First-principles data

Within WC, Ca3PbF8 (space group Pm-3m, No. 221) (-0.8% biaxial strain in the (001) plane) is found to have a calculated band gap of 4.97 eV.
Within hybrid DFT (HSE06), Dy4BIBr4 (space group C2/m, No. 12) (remark: 4f levels left out) is found to have a calculated band gap of 0.00 eV.
Ca2In3GaTe8 (space group Pm) (+1.2% biaxial strain in the (010) plane) was studied in evGW0@r2SCAN, where its calculated band gap equals 1.76 eV.
BaZn3Sn4O12 (space group Im-3, No. 204) was studied in hybrid DFT (HSE06), where its calculated band gap equals 2.96 eV.
Within hybrid DFT (HSE06), Cs7Fe4F15 (space group P21/c) is found to have a calculated band gap of 3.43 eV.
Within hybrid DFT (HSE06), CHLiO2 (space group C2/c, No. 15) is found to have a calculated band gap of 6.88 eV.
Within hybrid DFT (HSE06), Rb3AgMg2Br9 (space group P-3m1, No. 164) is found to have a calculated band gap of 0.00 eV.
Within DFT (r2SCAN), SrLaGa4 (space group P6/mmm, No. 191) is found to have a calculated band gap of 0.00 eV.
Mn2TaSe6 (space group R-3) was studied in hybrid DFT (HSE06), where its calculated band gap equals 0.00 eV.
La6Zn2N (space group P21/c, No. 14) was studied in DFT (r2SCAN), where its calculated band gap equals 0.00 eV.
A statistically disordered mixed crystal of (TaxNb1−x)2O5 (x = 0.75) (space group C2/c, No. 15) was studied in hybrid DFT (HSE06), where its calculated band gap equals 4.42 eV.
Hg2MgSTe2 (space group I-4m2, No. 119) (+1% biaxial strain in the (110) plane, other dimensions held) was studied in B3PW91, where its calculated band gap equals 1.21 eV.
AgCuHgGeSe4 (space group I-4, No. 82) was studied in hybrid DFT (HSE06), where its calculated band gap equals 0.42 eV.
Within AK13, Zr3TiO8 (space group P-43m, No. 215) is found to have a calculated band gap of 3.78 eV.
ScRh4In3 (space group R-3m, No. 166) was studied in DFT (PBEsol), where its calculated band gap equals 0.00 eV.
Within DFT (r2SCAN), NdAl2Ge2 (space group P-3m1, No. 164) (remark: 4f levels left out) is found to have a calculated band gap of 0.00 eV.
Within PBE0-1/3, CsRbNa2Ti2O6 (space group Amm2, No. 38) (+1.2% uniaxial strain along [100]) is found to have a calculated band gap of 6.87 eV.
In7P5S3 (space group R3m, No. 160) was studied in hybrid DFT (HSE06), where its calculated band gap equals 1.54 eV.
Ag2BiSbSe4 (space group P2/m, No. 10) was studied in GW (G0W0 from HSE06), where its calculated band gap equals 0.33 eV.
KTl2VSe4 (space group I-42m) was studied in hybrid DFT (HSE06), where its calculated band gap equals 2.17 eV.
LaTlSeTe (space group R3m, No. 160) was studied in hybrid DFT (HSE06), where its calculated band gap equals 1.86 eV.
Within r2SCAN+rVV10, MoSeTe (space group P3m1, No. 156) (on the lattice of MnSeTe) is found to have a calculated band gap of 0.00 eV.
Within DFT (r2SCAN), Ti5Sb3P (space group P63/mcm) is found to have a calculated band gap of 0.00 eV.
La7ScTi8Sb8O48 (space group P312, No. 149) was studied in r2SCANh, where its calculated band gap equals 4.38 eV.
MnW(PO4)2 (space group P21/m, No. 11) was studied in hybrid DFT (HSE06), where its calculated band gap equals 1.81 eV.
Within hybrid DFT (HSE06), TlPbGaF6 (space group P3, No. 143) is found to have a calculated band gap of 5.66 eV.
Within GW (G0W0 from r2SCAN), In7P5As2 (space group R3m) is found to have a calculated band gap of 0.81 eV.
Ra2MgF6 (space group I4/mmm) was studied in HISS, where its calculated band gap equals 9.62 eV.
Within r2SCAN0, Al4PAs3 (space group Pmm2, No. 25) (on the lattice of Ga4PAs3) is found to have a calculated band gap of 2.84 eV.
Within hybrid DFT (HSE06), VTe3 (space group P21/m) is found to have a calculated band gap of 0.00 eV.
Sc2TaPO8 (space group Cmmm, No. 65) (at 6 GPa) was studied in DFT (PBEsol), where its calculated band gap equals 1.39 eV.
Within hybrid DFT (HSE06), DyAlCO (space group R-3m, No. 166) (remark: 4f levels left out) is found to have a calculated band gap of 2.61 eV.